Simulation summary

r²SCAN gives BaSrCdAs2 (Cmc21) (remark: without LO-TO splitting) a top optical phonon of 175 cm⁻¹.
PET-OMat-S (machine-learned potential) predicts that LaLuCo2Si2 (Imma) (remark: doubtful: it relaxed to a cell whose proportions differ from the given one's by over 8%; without LO-TO splitting) has a top optical phonon of 359 cm⁻¹.
r2SCAN+rVV10 predicts that Ag2SnSeS2 (Cmc2_1) (remark: without LO-TO splitting) has a top optical phonon of 364 cm⁻¹.
GGA-PBEsol gives inverse Heusler Mn2RuSn (F-43m) (remark: doubtful; without LO-TO splitting) a top optical phonon of 244 cm⁻¹.